Computed values

When BiGaF6 (space group R-3) is calculated with r2SCAN+SOC, the valence spin splitting is 0.00 meV, the valence spin splitting coefficient α is 0.00 eV Å, the conduction spin splitting is 0.00 meV and the conduction spin splitting coefficient α is 0.00 eV Å.
When tetragonal Rb2HgI2F2 (space group I4/mmm) is calculated with r2SCAN+SOC, the valence spin splitting is 0.00 meV, the valence spin splitting coefficient α is 0.00 eV Å, the conduction spin splitting is 0.00 meV and the conduction spin splitting coefficient α is 0.00 eV Å.
We ran r2SCAN+SOC on MgCd7Te8 (space group F-43m) and found that its valence spin splitting is 0.00 meV and its conduction spin splitting is 0.00 meV.
We ran r2SCAN+SOC on KBrO3 (space group R3m) and found that its valence spin splitting is 5 meV, its valence spin splitting coefficient α is 0.09 eV Å, its conduction spin splitting is 5 meV and its conduction spin splitting coefficient α is 0.16 eV Å.
We ran r2SCAN+SOC on C4H5AgN4S2 (space group P-1) and found that its valence spin splitting is 0.00 meV, its valence spin splitting coefficient α is 0.00 eV Å, its conduction spin splitting is 0.00 meV and its conduction spin splitting coefficient α is 0.00 eV Å.
We ran r2SCAN+SOC on tetragonal radium lanthanum palladium oxide RaLa2PdO5 (space group P4/mbm) and found that its valence spin splitting is 0.00 meV, its valence spin splitting coefficient α is 0.00 eV Å, its conduction spin splitting is 0.00 meV and its conduction spin splitting coefficient α is 0.00 eV Å.
We ran r2SCAN+SOC on tetragonal thallium bismuth fluoride TlBi4F13 (space group I-4) and found that its valence spin splitting is 0.00 meV and its conduction spin splitting is 5 meV.
When Mg3PN (space group Pnma) is calculated with r2SCAN+SOC, the valence spin splitting is 0.00 meV, the valence spin splitting coefficient α is 0.00 eV Å, the conduction spin splitting is 0.00 meV and the conduction spin splitting coefficient α is 0.00 eV Å.
We ran r2SCAN+SOC on rhombohedral BaB2TeO6 (space group R-3) and found that its valence spin splitting is 0.00 meV, its valence spin splitting coefficient α is 0.00 eV Å, its conduction spin splitting is 0.00 meV and its conduction spin splitting coefficient α is 0.00 eV Å.
When tetragonal titanium platinum bismuth antimonide Ti3Pt4Bi2Sb2 (space group I-42m) is calculated with r2SCAN+SOC, the valence spin splitting is 7 meV, the valence spin splitting coefficient α is 0.26 eV Å, the conduction spin splitting is 0.00 meV and the conduction spin splitting coefficient α is 0.09 eV Å.